Calculations on SrPt(PO4)2 (C2/c) with r2SCAN yield a hull distance of 0.0 meV per atom, an E_coh of 5.29 eV/atom, a density ρ of 5.11 g/cm³ and a ΔHf (incl. SOC) of -2.221 eV/atom.

Calculations on PbCdUO6 (Pmma) with HSE06 yield a calculated direct band gap of 1.37 eV.

With MGGAC, we obtain for Sc3B (R-3m) an electronic density of states near the Fermi level (within about 0.4 eV) of 1.225 states/eV per atom.

Calculations on Au5Si3 (Imm2) with PBEsol yield a net spin moment of 0.00 μB/atom.